Simulation summary

crystal, method, remark, phonon contribution to the entropy at 300 K [k_B per atom], phonon zero-point energy [meV per atom]
a-Si₀.₄₆B₀.₃P₀.₂₄O₁.₉₇, r²SCAN+rVV10, a learned potential made the glass, 1.66, 112
Mo₀.₇₇Cu₀.₂₃ amorphous alloy, DFT-r2SCAN, a learned potential made the glass; some cells are partly ordered, 4.01, 31.2